When Cu$_2$InMn (Fm$\bar{3}$m) is calculated with r2SCAN+D4, the lattice constant a is 6.145 Å. Experiment gives it a = 6.21 Å (L2_1 Heusler). When CoNiSi$_2$Zr (I$\bar{4}$m2) is calculated with DFT-r2SCAN, the field gradient Vzz (Zr) is -0.65 ×10²¹ V/m², the field gradient's asymmetry (Zr) is 0.00, the quadrupole coupling size (Zr) is 2.77 MHz, the highest NQR line (Zr) is 0.832 MHz, the field gradient Vzz (Co) is -0.57 ×10²¹ V/m² and the field gradient's asymmetry (Co) is 0.08. When CaRh$_2$V (P4/mmm) is calculated with DFT-r2SCAN, the plasma frequency is 3.67 eV, the rms Fermi velocity is 4.65 ×10⁵ m/s, the resistivity times mean free path is 19.2 ×10⁻¹⁶ Ω m², the lowest plasma frequency is 3.49 eV, the highest plasma frequency is 3.75 eV and the resistivity times mean free path along best axis is 18.8 ×10⁻¹⁶ Ω m². We ran DFT-r2SCAN on As$_4$Fe (C2/m) (at 300 K) and found that its lattice thermal conductivity (a) is 26 W/(m K), its lattice thermal conductivity (b) is 29 W/(m K) and its lattice thermal conductivity (c) is 21 W/(m K). When O$_6$ScTiV$_2$ (R3) is calculated with r2SCAN+U, the quadrupole coupling size (Ti) is 6.28 MHz and the highest NQR line (Ti) is 1.35 MHz. We ran DFT-HSE06 on Ir$_3$Ti$_4$ (P6$_3$/m) and found that its density of states within about 0.4 eV of the Fermi level is 0.443 states/eV per atom. When AlGaSTe$_2$ (Cc) is calculated with DFT-r2SCAN, the volume is 29.4 Å³/atom. We ran DFT-r2SCAN on MnPd$_{15}$Ti$_4$ (P4/mmm) and found that its magnetisation is 0.18 T and its spin polarisation at Fermi level is 13 %.